Calculations on LaTi2GaC in P4/mmm with WC yield a total magnetic moment per formula unit of 0.30 μB.
With r2SCAN meta-GGA, we obtain for CsCe(BN<sub>2</sub>)(CN<sub>2</sub>) in P-1 a net moment per formula unit of 0.00 μB.
With HSE06 hybrid DFT, we obtain for BaSrCaMoO<sub>6</sub> in F-43m a net magnetic moment of 0.00 μB/formula unit.
With r2SCAN+U, we obtain for WMo<sub>2</sub>O<sub>6</sub> in P4<sub>2</sub>/mnm a magnetic moment of 0.00 μB per formula unit.
Calculations on CaVF<sub>5</sub> in C2/c with r2SCAN+U yield a total magnetic moment of 0.00 μB per formula unit.
With HSE06+D3, we obtain for rhombohedral BiI<sub>3</sub> a net moment per formula unit of 0.00 μB.
Calculations on CaFe<sub>2</sub>Se<sub>4</sub> in I4<sub>1</sub>/amd with AM05 yield a net magnetic moment of 0.00 μB/formula unit.
Calculations on Rh<sub>3</sub>ZnAl<sub>2</sub> in P4/mmm with r2SCAN meta-GGA yield a net magnetic moment of 0.00 μB per formula unit.
With r2SCAN meta-GGA, we obtain for NbVF<sub>6</sub> in Fm-3m a net moment m per formula unit of 0.00 μB.
With r2SCAN+U, we obtain for Ni<sub>5</sub>(SO<sub>3</sub>)<sub>4</sub>Br<sub>2</sub> in P-1 a net moment of 0.00 μB/formula unit.
With r2SCAN meta-GGA, we obtain for L12 Mn<sub>3</sub>Ge (remark: other calculations of this phase find no net moment) a net moment of 9.40 μB/formula unit.
With SCAN, we obtain for AlSnNbO<sub>6</sub> in P4<sub>2</sub>nm a total magnetic moment per formula unit of 0.00 μB.